DFT results

Q: What does r2SCAN give for tetragonal La5In4Al [P4/mmm]?
A: The unscreened Drude plasma frequency ħω_p is 3.00 eV, the minimum principal-axis bare plasma energy ħω_p,min is 2.71 eV, the energy of the lowest-lying plasmon is 11.62 eV, the LSPR quality factor −ε′/ε″ (λ = 633 nm) is 0.11, the absorptance averaged over the solar spectrum in the opaque limit is 38 % and the daylight transmittance of a 10 nm film is 20 %.

Q: What does DD-RSH-CAM give for the point defect Cd_Zn (site 1 of 3) in α-Zn3BPO7 (1 in 12)?
A: The theoretical largest eigenvalue gap in the neighborhood of the Fermi level is 7.426 eV and the theoretical E_LUMO − E_HOMO is 7.426 eV.

Q: What does TASK give for the point defect V_Rh (q = 0) in a sheet of RhGaSe3 (20-atom cell) (remark: doubtful)?
A: The ionization potential is 5.57 eV.

Task: estimate the r2SCAN+rVV10 shifted to the HSE06 gap result for triclinic Ag2PbPuBr8 [P-1].
Answer: refractive index n (λ → ∞) 2.31, optical permittivity ε_opt 5.35, refractive index n (λ = 589 nm) 2.15, static electronic birefringence 0.378, optical birefringence at 589 nm 0.190 and direct absorption onset at α = 1 μm⁻¹ 0.95 eV